Simulation summary

compound & symmetry & method & unit cell volume (Z = 2) [Å³] \\
\hline
BaSrHfNbO$_6$ & P4/nmm, tetragonal & DFT-PBE & 281.2 \\